Computed values

Calculations on Cr(SO₄)₂Cl (C2/m, no. 12) with r²SCAN+U+rVV10 yield an average partial charge on chromium by Bader partitioning of 2.11 e, an average partial charge on sulfur by Bader partitioning of 4.09 e, an average partial charge on chlorine by Bader partitioning of 0.14 e and an average partial charge on oxygen by Bader partitioning of -1.30 e.

Calculations on radium scandium tungsten oxide (Ra₂ScWO₆) (R3̄m, no. 166) with r²SCAN+U yield an average partial charge on radium by Bader partitioning of 1.61 e, an average partial charge on scandium by Bader partitioning of 2.09 e, an average partial charge on tungsten by Bader partitioning of 2.82 e and an average partial charge on oxygen by Bader partitioning of -1.36 e.

With r²SCAN+rVV10, we obtain for Cs₂NbTeS₂ (C2/m, no. 12) an average partial charge on cesium by Bader partitioning of 0.81 e, an average partial charge on niobium by Bader partitioning of 1.57 e, an average partial charge on tellurium by Bader partitioning of -0.99 e and an average partial charge on sulfur by Bader partitioning of -1.10 e.

Calculations on the Pt-Ag-Au compound PtAg₂Au₆ (C2/m, no. 12) with r²SCAN yield an average partial charge on platinum by Bader partitioning of -0.12 e, an average partial charge on silver by Bader partitioning of 0.25 e and an average partial charge on gold by Bader partitioning of -0.06 e.

With r²SCAN, we obtain for thorium americium oxide (Th₄AmO₁₀) (I4/mmm, no. 139) an average partial charge on thorium by Bader partitioning of 2.77 e, an average partial charge on americium by Bader partitioning of 2.37 e and an average partial charge on oxygen by Bader partitioning of -1.35 e.

With r²SCAN, we obtain for titanium iridium oxide (Ti₃IrO) (Cmcm, no. 63) an average partial charge on titanium by Bader partitioning of 1.31 e, an average partial charge on iridium by Bader partitioning of -2.43 e and an average partial charge on oxygen by Bader partitioning of -1.50 e.

With r²SCAN, we obtain for the Fe-Ni-Cu compound FeNi₂Cu (Pmmm, no. 47) an average partial charge on iron by Bader partitioning of 0.43 e, an average partial charge on nickel by Bader partitioning of -0.20 e and an average partial charge on copper by Bader partitioning of -0.04 e.

With r²SCAN+U, we obtain for strontium cobalt oxide (SrCo₂O₄) (Pmmn, no. 59) an average partial charge on strontium by Bader partitioning of 1.62 e, an average partial charge on cobalt by Bader partitioning of 1.48 e and an average partial charge on oxygen by Bader partitioning of -1.14 e.

Calculations on VCl₃·6H₂O (P2₁/c, no. 14) with r²SCAN+U+rVV10 yield an average partial charge on vanadium by Bader partitioning of 1.98 e, an average partial charge on oxygen by Bader partitioning of -1.25 e, an average partial charge on hydrogen by Bader partitioning of 0.64 e and an average partial charge on chlorine by Bader partitioning of -0.71 e.

Calculations on LaZnFeTiO6 (Pc) with r²SCAN+U yield an average partial charge on lanthanum by Bader partitioning of 2.17 e, an average partial charge on zinc by Bader partitioning of 1.31 e, an average partial charge on iron by Bader partitioning of 1.89 e, an average partial charge on titanium by Bader partitioning of 2.33 e and an average partial charge on oxygen by Bader partitioning of -1.28 e.

Calculations on C₂₁H₁₂Cl₂N₂O₃ (P1̄, no. 2) with r²SCAN+rVV10 yield an average partial charge on carbon by Bader partitioning of 0.19 e, an average partial charge on hydrogen by Bader partitioning of 0.14 e, an average partial charge on oxygen by Bader partitioning of -1.19 e, an average partial charge on nitrogen by Bader partitioning of -0.81 e and an average partial charge on chlorine by Bader partitioning of -0.23 e.

Calculations on ZrTi₂Ni₂Pd₂As₄ (Pm, no. 6) with r²SCAN yield an average partial charge on zirconium by Bader partitioning of 1.69 e, an average partial charge on titanium by Bader partitioning of 1.44 e, an average partial charge on nickel by Bader partitioning of -0.13 e, an average partial charge on palladium by Bader partitioning of -0.51 e and an average partial charge on arsenic by Bader partitioning of -0.82 e.

With r²SCAN, we obtain for the Ca-Ni-In compound Ca₃Ni₈In₄ (P6₃mc, no. 186) an average partial charge on calcium by Bader partitioning of 1.35 e, an average partial charge on nickel by Bader partitioning of -0.46 e and an average partial charge on indium by Bader partitioning of -0.10 e.

With r²SCAN+rVV10, we obtain for lead manganese sulfide (Pb₅MnS₆) (C2/m, no. 12) an average partial charge on lead by Bader partitioning of 1.04 e, an average partial charge on manganese by Bader partitioning of 1.28 e and an average partial charge on sulfur by Bader partitioning of -1.08 e.

With r²SCAN, we obtain for Sr2CuGa3 (Fmmm) an average partial charge on strontium by Bader partitioning of 1.37 e, an average partial charge on copper by Bader partitioning of -0.62 e and an average partial charge on gallium by Bader partitioning of -0.71 e.

With r²SCAN, we obtain for strontium manganese palladium arsenide (Sr₂MnPd₄As₃) (P4̄m2, no. 115) an average partial charge on strontium by Bader partitioning of 1.41 e, an average partial charge on manganese by Bader partitioning of 0.75 e, an average partial charge on palladium by Bader partitioning of -0.54 e and an average partial charge on arsenic by Bader partitioning of -0.47 e.